| crystal | symmetry | functional | remark | result |
|---|---|---|---|---|
| Mg3CdO4 | R-3m | DFT (r2SCAN) | - | mean electron effective mass 0.43 electron masses |
| Fe3Pd2Pt | Cmmm, no. 65 | DFT (r2SCAN) | - | reflectance (450 nm) 57 %; reflectance (550 nm) 61 %; reflectance (633 nm) 63 %; reflectance (650 nm) 63 % |
| Li3IrO4 | Cmmm, no. 65 | DFT (r2SCAN) | - | density 6.40 g/cm³; energy above competing phases 10 meV/atom; cohesive energy 4.55 eV/atom |
| NaHfAsSe | R3m, no. 160 | r2SCAN shifted to the HSE06 gap | - | refractive index at 589 nm (across c) 5.24; refractive index at 589 nm (along c) 3.51 |
| NiSc2B4O10 | P21/c, no. 14 | hybrid DFT (HSE06) | - | calculated band gap 5.14 eV |
| BaNiC2 | Amm2, no. 38 | HSE06+SOC | - | undoped Seebeck coefficient (a, 600 K) -456 μV/K; undoped Seebeck coefficient (a, 900 K) -408 μV/K; undoped Seebeck coefficient (b, 600 K) 92 μV/K; undoped Seebeck coefficient (b, 900 K) 53 μV/K; undoped Seebeck coefficient (c, 600 K) 335 μV/K; undoped Seebeck coefficient (c, 900 K) 239 μV/K |
| La2Co4AlGe3 | P-4m2, no. 115 | DFT (r2SCAN) | - | mean Bader basin volume (La) 20.6 Å³; mean Bader basin volume (Co) 16.2 Å³; mean Bader basin volume (Al) 9.8 Å³; mean Bader basin volume (Ge) 19.0 Å³ |
| Sn2PAs | R3m, no. 160 | DFT (PBEsol) | - | lowest optical phonon at the zone centre (negative if imaginary) 38.98 cm⁻¹ |
| Sc2Ir3PtSi4 | P-4m2, no. 115 | DFT (r2SCAN) | - | unscreened plasma energy of free electrons 3.93 eV; least unscreened plasma energy over polarisations 2.41 eV; lowest plasmon 21.11 eV; plasmonic quality −ε1/ε2 at 633 nm 0.28; sunlight absorbed by an opaque piece 44 %; daylight through a 10 nm film 34 % |
| Hf5Se4 | I4/m, no. 87 | PET-OMat-S (machine-learned potential) | - | shear modulus (Hill average) 47.02 GPa; Young's modulus (Hill average) 119.9 GPa; elastic constant C11 134.0 GPa; elastic constant C12 63.24 GPa; elastic constant C13 62.51 GPa; elastic constant C33 157.5 GPa |
| Cmce Ga(001) on Fm-3m BaF2(111) | - | r2SCAN+rVV10 | this method failed a lab check: work of separation | work of separation 0.59 J/m² |
| YInF4 | C2/c | r2SCAN+SOC | doubtful: it includes the strain energy of another functional's geometry | formation energy -3.52 eV per atom |